Compound; Space group; Method; Remark; Result
Ca₂La₂MgTi₃O₁₂; No. 1; DFT (r2SCAN); signs depend on the cell's orientation; "lattice-mediated part of the Pockels coefficient r11 47.9 pm/V; lattice-mediated part of the Pockels coefficient r12 -21.5 pm/V; lattice-mediated part of the Pockels coefficient r22 15.6 pm/V; lattice-mediated part of the Pockels coefficient r62 10.5 pm/V; lattice-mediated part of the Pockels coefficient r31 10.0 pm/V; lattice-mediated part of the Pockels coefficient r42 4.29 pm/V"
Ag₅PS₄Cl₂; No. 38; DFT (r2SCAN); signs depend on the cell's orientation; "lattice-mediated part of the Pockels coefficient r33 -5.90 pm/V; lattice-mediated part of the Pockels coefficient r51 -3.51 pm/V; lattice-mediated part of the Pockels coefficient r42 1.42 pm/V; lattice-mediated part of the Pockels coefficient r23 0.73 pm/V; lattice-mediated part of the Pockels coefficient r13 -0.06 pm/V"